First-principles data

DFT-r2SCAN run on CuAg4Zn5 (space group P4/mmm, No. 123) finished: spectral position of the reflectivity minimum = 410 nm, reflectance at the dip minimum = 56 %
r²SCAN+rVV10 run on Ba2NiAuAs2 (space group P-6m2, No. 187) finished: spectral position of the reflectivity minimum = 410 nm, reflectance at the dip minimum = 28 %
DFT-r2SCAN run on Ta14NbMo (space group Cmmm, No. 65) finished: spectral position of the reflectivity minimum = 550 nm, reflectance at the dip minimum = 41 %
r²SCAN+rVV10 run on La4PdSe2S (space group P2/m, No. 10) finished: spectral position of the reflectivity minimum = 480 nm, reflectance at the dip minimum = 22 %
DFT-r2SCAN run on YWN2 (space group Pnma, No. 62) finished: spectral position of the reflectivity minimum = 540 nm, reflectance at the dip minimum = 33 %
DFT-r2SCAN run on Pd2ZrAl (space group R-3m, No. 166) finished: spectral position of the reflectivity minimum = 390 nm, reflectance at the dip minimum = 35 %
DFT-r2SCAN run on Pa2Ru6P (space group Fm-3m, No. 225) finished: spectral position of the reflectivity minimum = 490 nm, reflectance at the dip minimum = 48 %
DFT-r2SCAN run on Cu2GeSeS2 (space group Imm2) finished: spectral position of the reflectivity minimum = 540 nm, reflectance at the dip minimum = 27 %